Cs3AcNp2Te6 (space group C2/m) by r2SCAN+rVV10 → volume 42.6 Å³ per atom